Within PBEsol, the (100) tetragonal NpAs$_{2}$ surface (P4/nmm) (7.8 Å film) is found to have an E$_{vac}$ − E$_{F}$ of 3.88 eV.
the (001) orthorhombic Sn$_{4}$CuPtLa$_{2}$ surface (Amm2) (a half-occupied layer of Sn termination above Sn and La) was studied in r2SCAN, where its E$_{vac}$ − E$_{F}$ equals 4.78 eV.
Within r2SCAN, the (102) orthorhombic MoNbTa$_{2}$B$_{4}$ surface (Amm2) (Ta termination above 2 B and Mo) is found to have an E$_{vac}$ − E$_{F}$ of 4.42 eV.
Within HSE06, the (010) monoclinic La$_{5}$BaSb$_{6}$ surface (C2/m) (20.8 Å film) (remark: doubtful: the cells may differ in a second way, such as a distortion that only some of them made, so their differences needn't come from the stated change) is found to have an E$_{vac}$ − E$_{F}$ of 3.46 eV.
Within r2SCAN, the (110) cubic AlFe$_{4}$Sc surface (F-43m) (ScFe$_{2}$Al termination above 2 Fe) is found to have an E$_{vac}$ − E$_{F}$ of 3.73 eV.
Within optB88-vdW, a (0001) film of Co$_{3}$V (about 14 Å thick) (remark: doubtful) is found to have an E$_{vac}$ − E$_{F}$ of 4.97 eV.
the (110) orthorhombic Au$_{3}$LaSr surface (Cmcm) (7.9 Å film) was studied in PBEsol, where its E$_{vac}$ − E$_{F}$ equals 2.85 eV.
the (20-3) monoclinic Sc$_{5}$O$_{7}$ surface (C2/m) was studied in r2SCAN, where its E$_{vac}$ − E$_{F}$ equals 3.39 eV.